1. AlOSc3 (space group Pm-3m): r2SCAN clean-limit London penetration depth 62.8 nm, coherence length ξ of the defect-free superconductor from r2SCAN, with any correction for spin-orbit interaction 684 nm, product λ⟨ω²⟩ of EPC constant and mean square phonon frequency in r2SCAN, with any SOC correction 368 meV², α²F-weighted log-average phonon energy from r2SCAN, including any correction for SOC 25.2 meV